[DFT (r2SCAN)] Y3PdCu2Al3 (P-62m, #189): optical reflectivity R at 450 nm = 47 %, optical reflectivity R at 550 nm = 47 %, optical reflectivity R at 633 nm = 50 %, optical reflectivity R at 650 nm = 51 %
[DFT (r2SCAN)] Ca2Pt3AuSi4 (P-4m2, #115): optical reflectivity R at 450 nm = 45 %, optical reflectivity R at 550 nm = 58 %, optical reflectivity R at 633 nm = 65 %, optical reflectivity R at 650 nm = 67 %
[DFT (r2SCAN)] Y3Mg4Pd4 (Immm, #71): optical reflectivity R at 450 nm = 53 %, optical reflectivity R at 550 nm = 64 %, optical reflectivity R at 633 nm = 70 %, optical reflectivity R at 650 nm = 71 %
[DFT (r2SCAN)] SrPdCu (Imma): optical reflectivity R at 450 nm = 51 %, optical reflectivity R at 550 nm = 55 %, optical reflectivity R at 633 nm = 54 %, optical reflectivity R at 650 nm = 53 %
[DFT (r2SCAN)] Y2Zn2Ga3 (Cmcm, #63): optical reflectivity R at 450 nm = 57 %, optical reflectivity R at 550 nm = 57 %, optical reflectivity R at 633 nm = 54 %, optical reflectivity R at 650 nm = 53 %
[DFT (r2SCAN)] SrPd4Ga6 (P-6m2, #187): optical reflectivity R at 450 nm = 57 %, optical reflectivity R at 550 nm = 69 %, optical reflectivity R at 633 nm = 73 %, optical reflectivity R at 650 nm = 73 %
[DFT (r2SCAN)] Pd5Au2Zn2 (C2/m, #12): optical reflectivity R at 450 nm = 55 %, optical reflectivity R at 550 nm = 61 %, optical reflectivity R at 633 nm = 63 %, optical reflectivity R at 650 nm = 63 %
[DFT (r2SCAN)] HfTiCu4Al2 (P4/mmm, #123): optical reflectivity R at 450 nm = 39 %, optical reflectivity R at 550 nm = 41 %, optical reflectivity R at 633 nm = 49 %, optical reflectivity R at 650 nm = 51 %